First-principles data

- intermetallic GdPd2In [Immm]: r2SCAN meta-GGA (remark: another spin order may be lower) total spin moment 7.33 μB per formula unit
- MoVS3Te [P3m1]: DFT-LDA total spin moment 0.00 μB per formula unit
- RbZn2(BO3)Cl2 [R32]: HSE06 hybrid DFT total spin moment 0.00 μB per formula unit
- chromium titanium zirconium nitride (Cr2TiZr2N5) [R3m]: r2SCAN meta-GGA (remark: another spin order may be lower) total spin moment 4.63 μB per formula unit
- intermetallic La2Rh [R-3m]: r2SCAN meta-GGA (remark: the magnetic order is undecided) total spin moment 0.41 μB per formula unit
- strontium lutetium technetium hydride (SrLuTcH6) [R3m]: r2SCAN meta-GGA total spin moment 0.00 μB per formula unit
- intermetallic In6Al7 [R-3m]: r2SCAN meta-GGA total spin moment 0.00 μB per formula unit
- intermetallic Gd2Ir3Zn [R-3m]: r2SCAN meta-GGA total spin moment 14.3 μB per formula unit
- Sn2VMo2S10 [P-3m1]: TM (remark: another spin order may be lower) total spin moment 1.09 μB per formula unit
- intermetallic Fe2Pd7 [Fmmm]: HSE06 hybrid DFT total spin moment 9.37 μB per formula unit
- Y4Ga2O [I4/mmm]: r2SCAN meta-GGA total spin moment 0.00 μB per formula unit
- Bi2Ge2Te5 [P3m1]: r2SCAN+rVV10 total spin moment 0.00 μB per formula unit
- Mg3ZnN [Pm-3m]: r2SCAN meta-GGA total spin moment 0.00 μB per formula unit
- hafnium vanadium nickel germanide (HfVNi2Ge4) [P4mm]: r2SCAN meta-GGA (remark: another spin order may be lower) total spin moment 1.71 μB per formula unit
- C14 ZrMn2: r2SCAN meta-GGA (remark: other calculations of this phase find no net moment) total spin moment 2.07 μB per formula unit
- SrNi(PO4)2 [C2/m]: r2SCAN+U total spin moment 0.00 μB per formula unit
- lithium vanadium chloride (Li6VCl8) [Fm-3m]: r2SCAN meta-GGA total spin moment 0.00 μB per formula unit
- sodium strontium plutonium fluoride (Na2SrPuF8) [I-4m2]: r2SCAN meta-GGA total spin moment 4.00 μB per formula unit
- hafnium boride (Hf3B) [Pmc2_1]: r2SCAN meta-GGA total spin moment 0.00 μB per formula unit
- Rb4Ce3PuS8 [R-3m]: r2SCAN+rVV10 total spin moment 8.0 μB per formula unit
- TiC2 [C2/c]: r2SCAN meta-GGA total spin moment 0.00 μB per formula unit
- chromium aluminum silicide (Cr6AlSi) [P4/mmm]: DFT (PBEsol) (remark: doubtful; another spin order may be lower) total spin moment 4.32 μB per formula unit
- intermetallic CoPd2Ni [Cmmm]: revPBE (remark: another spin order may be lower) total spin moment 3.39 μB per formula unit
- hafnium beryllium carbide (HfBeC) [P6_3/mmc]: r2SCAN meta-GGA total spin moment 0.00 μB per formula unit